compound & theory & result \\
\hline
Nb3Ge(111) on rhombohedral InSe(0001) & r2SCAN+rVV10 & shortest interfacial contact distance 2.60 Å; interface dipole Δ -1.68 eV \\
ZrB2(10-11) on MgO(100) & r2SCAN+rVV10 & shortest interfacial contact distance 2.37 Å; interface dipole Δ 1.56 eV \\
Fm-3m Ni(111) on F-43m BeSe(111)A & r2SCAN+rVV10 & shortest interfacial contact distance 2.22 Å; interface dipole Δ 1.21 eV \\
P21/c MoO2(010) on Pnma BaCO3(001) & r2SCAN+rVV10 & shortest interfacial contact distance 2.82 Å; interface dipole Δ 0.830 eV \\
I41md NbP(001) on P63/mmc PtSn(10-10) & r2SCAN+rVV10 & shortest interfacial contact distance 2.74 Å \\
Cmcm ScGe2(021) on I4/mmm Bi2O2Se(103) & r2SCAN+rVV10 & shortest interfacial contact distance 1.93 Å \\
P63/mmc C(0001) on Pnma BeAl2O4(010) & r2SCAN+rVV10 & shortest interfacial contact distance 2.87 Å; interface dipole Δ -0.573 eV \\
HfTe5(010) on Mg2Si(111) & r2SCAN+rVV10 & shortest interfacial contact distance 2.93 Å; interface dipole Δ 0.95 eV \\
Pd2Ge(10-10) on HfS3(001) & r2SCAN+rVV10 & shortest interfacial contact distance 2.39 Å; interface dipole Δ -0.66 eV \\
CrB4(001) on CaZn2As2(0001) & r2SCAN+rVV10 & shortest interfacial contact distance 2.13 Å; interface dipole Δ 0.63 eV \\
CoS2(100) on Ca2GeO4(010) & r2SCAN+rVV10 & shortest interfacial contact distance 2.14 Å; interface dipole Δ 0.96 eV \\
InGaP2(001) [zincblende (100)] on AlAs(100), lattice match 2 & r2SCAN+rVV10 & shortest interfacial contact distance 2.39 Å \\
YCo5(11-21) on HfPdSn(100) & r2SCAN+rVV10 & shortest interfacial contact distance 2.49 Å; interface dipole Δ -0.179 eV \\
RuB2(001) on BiGaO3(010) & r2SCAN+rVV10 & shortest interfacial contact distance 2.11 Å; interface dipole Δ 0.92 eV \\
C2/m NbSb2(20-1) on P4/nmm SrHCl(001) & r2SCAN+rVV10 & shortest interfacial contact distance 3.38 Å; interface dipole Δ 0.02 eV \\
Pnma IrSi(010) on P-4m2 Ga2AsP(100) [zincblende (110)] & r2SCAN+rVV10 & shortest interfacial contact distance 2.23 Å; interface dipole Δ 0.33 eV \\
ThTe(110) on GaSb(110) & r2SCAN+rVV10 & shortest interfacial contact distance 2.90 Å; interface dipole Δ -2.15 eV \\
BaPd(111) on MoO3(100) & r2SCAN+rVV10 & shortest interfacial contact distance 2.13 Å; interface dipole Δ -3.84 eV \\
P4/mmm CoPt(001) on P42/mnm MnF2(100) & r2SCAN+rVV10 & shortest interfacial contact distance 1.99 Å; interface dipole Δ -0.896 eV \\
NbAs(001) on CuAl(11-2) & r2SCAN+rVV10 & shortest interfacial contact distance 2.45 Å \\
P41212 SiO2(001) on Fm-3m Xe(100) & r2SCAN+rVV10 & shortest interfacial contact distance 2.64 Å \\
IrSi(010) on tetragonal BaTiO3(110) & r2SCAN+rVV10 & shortest interfacial contact distance 1.67 Å; interface dipole Δ 1.34 eV \\
PrH2(110) on PbS(100) & r2SCAN+rVV10 & shortest interfacial contact distance 2.79 Å \\
PtCoO2(01-12) on ZnRh2O4(110) & r2SCAN+rVV10 & shortest interfacial contact distance 1.93 Å; interface dipole Δ 0.157 eV \\
CoSi(100) on TaP(001), lattice match 2 & r2SCAN+rVV10 & shortest interfacial contact distance 2.35 Å; CPD 0.0451 eV \\
PtSi(100) on AlInN2(100) [wurtzite (11-20)], lattice match 2 & r2SCAN+rVV10 & shortest interfacial contact distance 1.72 Å; interface dipole Δ 1.31 eV \\
Bi(01-12) on BAs(110) & r2SCAN+rVV10 & shortest interfacial contact distance 2.43 Å; interface dipole Δ -1.25 eV \\
F-43m AlAs(100) on F-43m ZnSe(100), fit 2 & r2SCAN+rVV10 & shortest interfacial contact distance 2.39 Å \\
SiC(100) (F-43m) on Sr3Ti2O7(001) & r2SCAN+rVV10 & shortest interfacial contact distance 1.24 Å \\
PrH2(111) on AlInAs2(112) [zincblende (110)] & r2SCAN+rVV10 & shortest interfacial contact distance 1.74 Å; interface dipole Δ -1.35 eV \\
Pd16S7(110) on ZrSe3(001) & r2SCAN+rVV10 & shortest interfacial contact distance 2.41 Å; interface dipole Δ -0.14 eV \\
Fe3Al2Si4(001) on GaS(0001) & r2SCAN+rVV10 & shortest interfacial contact distance 2.17 Å; interface dipole Δ -0.269 eV \\